[r²SCAN+U] PdNiNa₂O₄ (space group P2/m): density = 5.39 g/cm³, energy above competing phases = -12 meV/atom